monoclinic NdCrS3 (P21/c) was studied in r2SCAN meta-GGA (remark: 4f moments left out), where its net moment equals 0.00 μB per formula unit.